DFT results

We ran r²SCAN on the Zn$_{4}$Au$_{3}$Rb$_{3}$(0001) surface in #164 and found that its surface energy per unit area is 0.28 J m-2. When Nb$_{2}$CS$_{2}$ in #166 is calculated with r2SCAN+rVV10, the minimum Nb–C interatomic distance is 2.24 Å and the minimum Nb–S interatomic distance is 2.49 Å. We ran HSE06 on a Ti vacancy in Ti$_{2}$PbO$_{6}$ in #12 and found that its (+/−) defect level above the top of the valence band is 1.43 eV, its (+/−) defect level below the bottom of the conduction band is 0.79 eV, its (−/2−) defect level above the top of the valence band is 2.13 eV and its (−/2−) defect level below the bottom of the conduction band is 0.09 eV. When Rb2MoO2S2 in C2/c, #15 (evaluated at temperature T = 300 K) is calculated with r2SCAN+rVV10, the frequency below which phonons contribute 50% of κ$_{L}$ is 33 cm⁻¹. We ran r²SCAN on AgHoSe$_{2}$ in #109 and found that its frequency of the most intense Raman mode is 52 cm⁻¹, its area percentage of the strongest Raman peak is 30, its Raman efficiency (strongest line) is 560 ×10⁻⁹ per cm per sr, its total Raman scattering efficiency is 1900 ×10⁻⁹ per cm per sr and its mean optical dielectric constant is 7.92. We ran PBEsol on Pb$_{2}$SnCGe$_{2}$ in #119 (strained +1.8% in shear between [001] and [110]) (remark: without LO-TO splitting) and found that its top zone-centre optical mode is 406 cm⁻¹. When Rh4Zn2SnGe in P4/mmm is calculated with r²SCAN, the enthalpy of formation is -0.52 eV atom⁻¹. We ran r²SCAN on Ce$_{3}$TlNa$_{4}$S$_{8}$ in #166 and found that its n(S 3p) per atom summed over filled states is 4.8 and its normalized first moment of the occupied S 3p projected density of states about E$_{F}$ is -2.56 eV. When ScMoBe4 in P63/mmc is calculated with r²SCAN, the K$_{0}$ is 127 GPa. When the interface between ruthenium(0001) and yttrium tantalate ($\bar{1}$11) is calculated with r2SCAN+rVV10, the interface spacing is 1.85 Å. When substitutional Cr on the Cu site in HgCu$_{2}$SiTe$_{3}$Se in #8 is calculated with r2SCAN+rVV10 with HSE06 band edges (remark: further charges may be stable), the no. of unpaired e⁻ (charge +1) is 4 and the no. of unpaired e⁻ (charge 0) is 5. When ScZrPt4Ga2 in P-6m2 is calculated with r²SCAN, the n(Sc 3d) per atom summed over filled states is 1.7, the normalized first moment of the occupied Sc 3d projected density of states about E$_{F}$ is -2.49 eV, the n(Zr 4d) per atom summed over filled states is 2.8, the normalized first moment of the occupied Zr 4d projected density of states about E$_{F}$ is -2.89 eV, the n(Pt 5d) per atom summed over filled states is 8.9 and the normalized first moment of the occupied Pt 5d projected density of states about E$_{F}$ is -3.73 eV. We ran HSE06 on Cs2K2LiInSn3 in Cc and found that its calculated bandgap is 1.08 eV. When Fe3C (110) grown on RbLaS2 (10-14) is calculated with r2SCAN+rVV10, the shortest nearest-neighbor distance across the interface is 2.30 Å and the interface dipole is 1.78 eV. We ran HSE06 on Li2ScGaSe4 in I-4 and found that its calculated direct band gap is 3.440 eV and its hole effective mass (harmonic mean over directions) is 1.346 m0. When MnCoTe$_{6}$ in #148 is calculated with r²SCAN, the N(E$_{F}$) including spin-orbit coupling is 0.42 per eV per atom.